Simulation summary

## calcium manganese cobalt germanide (CaMnCoGe2) (I-4m2)
r²SCAN results
volume of the unit cell: 173.3 Å³
number of formula units Z: 2
volume per atom: 17.33 Å³

## PdTe (P42/mmc)
r²SCAN results
volume of the unit cell (4 atoms): 109.2 Å³

## CrFeCoCu (F-43m)
PET-OMat-S (machine-learned potential) results
volume of the unit cell (16 atoms): 195.2 Å³

## intermetallic Rb4InGa5 (Imm2)
PET-OMat-S (machine-learned potential) results
volume of the unit cell: 653.6 Å³
number of formula units Z: 2

## Al3B2P5 (Imm2)
MACE-MPA-0 (machine-learned potential) results
volume of the unit cell: 337.2 Å³
number of formula units Z: 2

## intermetallic Ta3Sn (Pm-3n)
optB88-vdW results
volume of the unit cell (8 atoms): 150.4 Å³

## NaSbO3 (Cmcm)
r²SCAN results
volume of the unit cell (20 atoms): 235.6 Å³

## strontium lanthanum niobium oxide (Sr2LaNbO6) (P4/mmm)
LAK results
volume of the unit cell (Z = 1): 166.5 Å³

## AcSI (R-3m)
r²SCAN results
volume of the unit cell (hexagonal axes): 717.5 Å³
number of atoms in the cell: 18
volume per atom: 39.86 Å³

## lithium strontium germanide (LiSr2Ge3) (Fmmm)
r²SCAN results
volume of the unit cell (Z = 8): 1199 Å³
volume per atom: 24.97 Å³

## Hg3Ga2Te5Cl2 (Amm2)
vdW-DF-cx results
volume of the unit cell (24 atoms): 760.3 Å³
volume per atom: 31.68 Å³

## intermetallic Sc2Ni3In5 (Cmc21)
r²SCAN results
volume of the unit cell (40 atoms): 740.0 Å³